First-principles data

With GGA-PBEsol, we obtain for Ta2BS (P6_3/mmc) a magnetic moment of 0.00 μB per formula unit.

Calculations on InCrO2 (C2/m) with GGA-PBEsol yield a magnetic moment of 0.00 μB per formula unit.

Calculations on ZrSi (I4_1/amd) with r²SCAN yield a magnetic moment of 0.00 μB per formula unit.

Calculations on pyrochlore La2Hf2O7 (Fd-3m) with r²SCAN yield a magnetic moment of 0.00 μB per formula unit.

With r²SCAN, we obtain for KCrV2O7 (P2/c) a magnetic moment of 3.00 μB per formula unit.

Calculations on Co2Ge (Pnma) with r²SCAN yield a magnetic moment of 1.70 μB per formula unit.

With r²SCAN, we obtain for KBa4Nb3S12 (P1) a magnetic moment of 0.00 μB per formula unit.

With GGA-PBE, we obtain for TiRuO4 (Cmmm) (remark: other calculations of this phase find no net moment) a magnetic moment of 1.40 μB per formula unit.

Calculations on CaHfSe3 (Pnma) with r2SCANh yield a magnetic moment of 0.00 μB per formula unit.

With r²SCAN, we obtain for Co7AuIn4 (P2/m) (remark: another spin order may be lower) a magnetic moment of 10.01 μB per formula unit.

Calculations on Cu2Co3Ni3 (P4mm) with SCAN (remark: another spin order may be lower) yield a magnetic moment of 7.4 μB per formula unit.

With r2SCAN+rVV10, we obtain for CuSe (P-3m1) a magnetic moment of 0.00 μB per formula unit.

Calculations on Zr3NS4O17F5 (P1) with r²SCAN yield a magnetic moment of 0.00 μB per formula unit.

With vdW-DF-cx, we obtain for CoAu2Ga2 (P3m1) (remark: another spin order may be lower) a magnetic moment of 0.87 μB per formula unit.

With HSE06+D3, we obtain for MgGa2Se4 (P-42m) a magnetic moment of 0.00 μB per formula unit.

Calculations on In3GeO6 (R-3) with r²SCAN yield a magnetic moment of 0.00 μB per formula unit.